Calculated properties

Within r²SCAN+rVV10, BiSbTe3 (R3m) is found to have a static dielectric constant of 105.2.